Q: What does DFT-r2SCAN give for Yb$_2$Pd$_3$Ga$_9$ (space group C2/c)?
A: The E$_f$ is -0.6 eV/atom.

Q: What does r²SCAN+rVV10 give for Au(001) on MgWO4(010) (wolframite structure) (remark: this method failed a lab check: a work of adhesion's change between two substrates)?
A: The interfacial cleavage energy is 0.570 J m-2, the work of adhesion (capped at twice the metal surface energy) is 0.570 J m-2 and the equilibrium contact angle is 126 °.

Q: What does DFT-r2SCAN give for Sr$_4$CoNbO$_8$ (space group Cmmm)?
A: The density ρ is 5.58 g/cm3, the energy above the convex hull of competing phases is -28 meV atom⁻¹ and the cohesion energy is 5.77 eV/atom.

Task: estimate the HSE06 with spin–orbit coupling result for electrons in MgHfNi2Bi2 (space group I-42d).
Answer: Seebeck coefficient S at T = 300 K and doping concentration 1e+18 cm⁻³ -547 uV/K, Seebeck coefficient S at T = 300 K and doping concentration 1e+19 cm⁻³ -396 uV/K, Seebeck coefficient S at T = 300 K and doping concentration 1e+20 cm⁻³ -212 uV/K and Seebeck coefficient S at T = 300 K and doping concentration 1e+21 cm⁻³ -66 uV/K